Computed values

1. Sr2Cu4ZnGe3 (P-4m2, no. 115): r²SCAN interband ε2 (3 eV) 6.9, interband ε2 (5 eV) 7.1